First-principles data

When RhPt in P4/nmm is calculated with SOGGA, the cell volume V is 56.40 Å³, the number of atoms in the cell is 4 and the volume per atom is 14.10 Å³.

We ran r2SCAN meta-GGA on LiFe₅As₄ (lithium iron arsenide) in C2/m, no. 12 and found that its unit cell volume is 295.8 Å³ and its number of atoms in the cell is 20.